Computed values

CaCoGe2 in Cmcm by r2SCAN → 3d-projected local density of states at the Fermi level per eV per calcium atom 0.25, 3d-projected local density of states at the Fermi level per eV per cobalt atom 0.96, 4s-projected local density of states at the Fermi level per eV per germanium atom 0.049, 4p-projected local density of states at the Fermi level per eV per germanium atom 0.28